First-principles data

[r²SCAN] V2Ir2Ge9 (Imm2, orthorhombic): unit-cell volume = 1041 Å³, number of atoms in the cell = 52
[LDA] B2 CoAl (Pm-3m): unit-cell volume (Z = 1) = 21.85 Å³
[r²SCAN] MnAs2 (Pnnm): unit-cell volume = 111.0 Å³, number of atoms in the cell = 6, volume per atom = 18.50 Å³
[PBE] trigonal tellurium (P3221, trigonal): unit-cell volume = 104.0 Å³, number of atoms in the cell = 3, volume per atom = 34.67 Å³
[PBE] AgNi2Al (F-43m): unit-cell volume (16 atoms) = 213.0 Å³
[r2SCAN+rVV10] SrLa3SbSe4 (R3, rhombohedral): unit-cell volume (hexagonal axes) = 2360 Å³, number of formula units Z = 9
[HSE06] AgScSiSe4 (I-4, tetragonal): unit-cell volume (Z = 2) = 369.1 Å³
[r2SCAN+D3(BJ)] KTlTe2 (I4/mcm, tetragonal): unit-cell volume (16 atoms) = 550.6 Å³
[r²SCAN] AlGe4N5 (Cmc21): unit-cell volume (40 atoms) = 520.0 Å³, volume per atom = 13.00 Å³
[r²SCAN] Mo2WH3 (Cmcm): unit-cell volume (24 atoms) = 209.5 Å³, volume per atom = 8.729 Å³
[r²SCAN] ordered Sc0.4Ga0.2Al0.4N (I-4m2, tetragonal): unit-cell volume (20 atoms) = 243.1 Å³, volume per atom = 12.16 Å³
[vdW-DF-cx] ordered BaHf0.5Zr0.5F6 (C222, orthorhombic) (remark: doubtful: it relaxed to a cell whose proportions differ from the given one's by over 8%): unit-cell volume (32 atoms) = 461.0 Å³
[r²SCAN] Cu2GeTe2 (P-3m1, trigonal): unit-cell volume = 110.2 Å³, number of formula units Z = 1
[r²SCAN] MgZn2-type DyMg2: unit-cell volume = 309.0 Å³, number of atoms in the cell = 12, volume per atom = 25.75 Å³
[r2SCAN+rVV10] CsTaO2Cl2 (P-62m, hexagonal): unit-cell volume = 401.9 Å³, number of atoms in the cell = 18, volume per atom = 22.33 Å³
[PBEsol] LiAsF6 (lithium hexafluoroarsenate) (Fm-3m, cubic): unit-cell volume = 435.0 Å³, number of atoms in the cell = 32, volume per atom = 13.59 Å³
[LDA] cristobalite-type boron arsenate (I-4, tetragonal): unit-cell volume = 131.8 Å³, number of atoms in the cell = 12, volume per atom = 10.98 Å³
[r²SCAN] Sc12Ni6Pd (Im-3, cubic): unit-cell volume (Z = 2) = 711.7 Å³
[r2SCAN+rVV10] Ce2USe5 (Pnma): unit-cell volume (Z = 4) = 827.2 Å³, volume per atom = 25.85 Å³
[MACE-MPA-0 (machine-learned potential)] TaPd5 (Cmmm, orthorhombic): unit-cell volume (12 atoms) = 186.8 Å³
[r²SCAN] BaLaON (Pmc21, orthorhombic): unit-cell volume (8 atoms) = 193.7 Å³
[HSEsol] hcp Cd (P63/mmc): unit-cell volume (2 atoms) = 41.92 Å³
[PET-OMAD-S (machine-learned potential)] PbGeSi4 (P3m1, trigonal): unit-cell volume (12 atoms) = 279.2 Å³, volume per atom = 23.27 Å³
[r2SCAN+rVV10] RbSn2Sb2 (C2/m, monoclinic): unit-cell volume (Z = 2) = 345.1 Å³, volume per atom = 34.51 Å³
[r²SCAN] Ta8SbSe (P4mm, tetragonal): unit-cell volume (Z = 1) = 193.0 Å³, volume per atom = 19.30 Å³
[r²SCAN] K2AcBiS4 (P2/m): unit-cell volume = 234.0 Å³, number of formula units Z = 1, volume per atom = 29.25 Å³
[PBEsol] CsRb7O4 (R3m): unit-cell volume (hexagonal axes) = 1101 Å³, number of atoms in the cell = 36, volume per atom = 30.57 Å³
[BEEF-vdW] Ag4In (R-3m, rhombohedral): unit-cell volume (hexagonal axes) = 300.6 Å³, number of atoms in the cell = 15
[PBE+D3] Ag2HBr (P4/nmm, tetragonal): unit-cell volume = 140.5 Å³, number of atoms in the cell = 8
[PBEsol] Al6W5Ru (Immm, orthorhombic): unit-cell volume (24 atoms) = 359.9 Å³, volume per atom = 14.99 Å³
[r²SCAN] ordered CdS0.25Se0.75 (Pmmm, orthorhombic): unit-cell volume (8 atoms) = 178.4 Å³
[r²SCAN] LuZrNi2Sn2 (R3m): unit-cell volume (hexagonal axes) = 357.8 Å³, number of formula units Z = 3